DFT results

At the r2SCAN level, W3CrB3 in Cmcm shows a DOS at EF of 0.37 per eV per atom.
At the r2SCAN level, Ag₇Zn₃Ga₂ in Fmmm shows a rigidity modulus of 19.1 GPa, an E-modulus of 53.8 GPa, a Poisson ratio of 0.41, a calculated density of 9.28 g/cm^3, a bulk modulus of 97.0 GPa and an elastic anisotropy (universal index) of 4.4.
At the r²SCAN+U level, V and W on each other's sites in V5W3O20 in P1 (charge: 0) shows a site-exchange energy for two neighboring atoms of -0.08 eV.
At the HSE06 level, NiRe₂O₈ (nickel perrhenate) in C2/m shows a calculated bandgap energy of 4.69 eV.
At the r2SCAN level, BaNiCuSi in P6₃mc shows a first-neighbor distance r(Ni–Si) of 2.37 angstrom, a first-neighbor distance r(Cu–Si) of 2.40 angstrom and a first-neighbor distance r(Ba–Cu) of 3.14 angstrom.
According to r2SCAN, Li₅SiN₃ in C2/c has a first-neighbor distance r(Si–N) of 1.74 angstrom and a first-neighbor distance r(Li–N) of 1.91 angstrom.
At the HSE06 level, an AgSbSe₂F₆(100) slab in C2/c (Se termination above F, from the bulk band edges) shows a surface ionisation energy of 6.48 eV.
At the r²SCAN+U level, YW4O12 in Fmmm shows a ρλ along the worst axis of 60.8 ×10⁻¹⁶ Ω m².
According to HSE06+D3, As₂Se₃ (arsenic triselenide) in P3̄m1 ((0001) plane strained biaxially by +2.4%, remaining dimensions unchanged) has a minimum optical phonon frequency ω_min at the Γ point (imaginary modes negative) of -66.39 cm^-1.
According to rev-vdW-DF2, Al₅PtPd₂ in I4/mmm has an electronic DOS in a window of about ±0.2 eV centered on the Fermi energy of 0.224 states/eV per atom.
According to r2SCAN, AlReO₄ in C2/m has a calculated density of 7.90 g/cm^3, an energy relative to the most stable decomposition products of 2 meV per atom, a cohesive energy Ec of 6.13 eV/atom and a DOS at EF of 0.17 per eV per atom.
According to r²SCAN + SOC, n-type conduction in Ba₃YScS₆ in R3̄c has a S (300 K, doping 1e+18 cm⁻³) of -668 uV/K, a S (300 K, doping 1e+19 cm⁻³) of -470 uV/K, a S (300 K, doping 1e+20 cm⁻³) of -271 uV/K and a S (300 K, doping 1e+21 cm⁻³) of -70 uV/K.
According to r2SCAN, a spinel CuV₂S₄(111) slab (half a layer of V termination above Cu) has a sphere-integrated magnetic moment of the topmost vanadium atoms of 1.69 Bohr magnetons.
At the r2SCAN level, LaTaN₃ in P1 shows a distance to the convex hull of 71 meV per atom, a cohesive energy Ec of 6.61 eV/atom, a calculated density of 8.83 g/cm^3 and a formation energy with SOC of -1.359 eV/atom.
According to r²SCAN+rVV10, LiCu2TaSe4 in P-42m has an effective mass of conduction electrons within the a–b plane of 1.3 m₀ and a conduction-band effective mass along c of 0.67 m₀.
According to r²SCAN+rVV10, Tl₃DyY₂Se₆ in C2/m has an average volume per atom of 28.5 A^3/atom.
According to HSE06, CdAu₂Al in P4/mmm has a Debye temperature (elastic) of 156.4 K.
At the r²SCAN + SOC level, n-type conduction in Rb₃HSe₂O₈ (trirubidium hydrogen diselenate) in C2/c shows a S (600 K, doping 1e+18 cm⁻³) of -512 uV/K, a S (600 K, doping 1e+19 cm⁻³) of -316 uV/K and a S (600 K, doping 1e+20 cm⁻³) of -138 uV/K.
At the r²SCAN+rVV10 level, BaInGeF in P4/nmm shows a one-dimensional r.m.s. amplitude of vibration of barium atoms at 0 K of 0.040 angstrom, a one-dimensional r.m.s. amplitude of vibration of indium atoms at 0 K of 0.042 angstrom, a one-dimensional r.m.s. amplitude of vibration of germanium atoms at 0 K of 0.047 angstrom and a one-dimensional r.m.s. amplitude of vibration of fluorine atoms at 0 K of 0.067 angstrom.
At the PBEsol level, Cs₂Ga₂BrCl₅ in P1 (+1% isotropic strain within the (001) plane) shows a calculated Eg^dir of 3.525 eV.
At the r2SCAN level, the (0001) surface of PbNb₂O₆ (lead metaniobate) in P3̄1c shows a surface ionisation energy of 5.92 eV.
According to r2SCAN, Pt₆Cu₅Si in Cmmm has a L* value of 80, a CIELAB a* of 2, a CIE b* of 0.00 and a colour coordinate C* (CIELAB) of 2.
At the r2SCAN level, YMg₄Pt in Pmma shows a Fermi-level DOS projected onto Y 4d orbitals (per eV per Y atom) of 1.23 and a Fermi-level DOS projected onto Pt 5d orbitals (per eV per Pt atom) of 0.16.
According to r2SCAN, InO(OH) in Pmn21 has a most intense Raman peak of 2648 cm^-1, an area percentage of the strongest Raman peak of 29, a Raman efficiency (strongest line) of 97 ×10⁻⁹ per cm per sr, a Raman scattering efficiency integrated over the whole spectrum of 340 ×10⁻⁹ per cm per sr and a directionally averaged high-frequency permittivity of 3.85.